First-principles data

BEEF-vdW gives MgYPd4SnPb (C2/m) (remark: doubtful: it includes the strain energy of another functional's geometry) an energy of mixing from MgYPd4Sn2 and MgYPd4Pb2 in the R-3m structure of -2.229 meV/atom.